Calculated properties

Hf₂NbAl (Cmcm) / r2SCAN / longest Hf–neighbour distance in the first coordination sphere 3.302 angstrom